{"formula": "15R-ZnS", "sg": "R3m", "case": "-0.75% uniaxial strain along [0001]", "xc": "PET-OMat-S (machine-learned potential)", "E(ε) − E(0) [meV per atom]": 0.427, "uniaxial stress (tension positive) [GPa]": -0.901}
{"formula": "CaLa2O4", "sg": "Fd-3m", "xc": "r2SCAN meta-GGA", "lowest optical-branch frequency at the BZ center (negative for an imaginary mode) [cm-1]": 46.94, "direction-averaged optical dielectric constant": 3.621, "static refractive index n(0) averaged over directions": 1.903, "optical birefringence (extraordinary minus ordinary)": 0.000}
{"formula": "ordered Sn0.5Ge0.5S", "sg": "P21/m, no. 11", "xc": "HSE06 hybrid DFT", "calculated band-gap energy [eV]": 1.15}
{"formula": "α-ditantalum carbide", "sg": "P-3m1, no. 164", "case": "mobile electrons", "xc": "r²SCAN + spin-orbit coupling", "remark": "The undoped crystal's own electrons and holes change the coefficient by 10 μV/K or more up to 10²¹ per cm³ at 300 K, up to 10²¹ at 600 K and up to 10²¹ at 900 K, and the second set's often at heavier doping and lower temperature too. Those values hang on the overlap, and on giving electrons and holes the same relaxation time. r2SCAN can close a real gap. HSE06 gives these bands no gap", "(PF/τ)_max (300 K) [×10¹⁰ W/(m K² s)]": 13, "(PF/τ)_max (600 K) [×10¹⁰ W/(m K² s)]": 49, "(PF/τ)_max (900 K) [×10¹⁰ W/(m K² s)]": 95}
{"formula": "C2F3N", "sg": "P21/c, no. 14", "case": "at 1.5 GPa", "xc": "r²SCAN+D3(BJ)+SOC", "volume per atom [Å3/atom]": 12.6}
{"formula": "SrHfRh", "sg": "P4/nmm", "xc": "r2SCAN meta-GGA", "ρλ figure of merit along the worst transport axis [×10⁻¹⁶ Ω m²]": 53.2}
{"formula": "MnO3Sc", "sg": "P63cm, no. 185", "case": "at 300 K", "xc": "r²SCAN+U", "κ_ph ∥ a [W m⁻¹ K⁻¹]": 7.4, "b-axis lattice thermal conductivity [W m⁻¹ K⁻¹]": 7.4, "lattice thermal conductivity κ_l in the c direction [W m⁻¹ K⁻¹]": 12}
{"formula": "AgBiF4 (112) surface", "sg": "I41/amd, no. 141", "case": "slab: large", "xc": "the study of adsorption in HSE06 (starting from r²SCAN's structures)", "ΔE_ads(CO) at the HSE06 level [eV]": -0.38}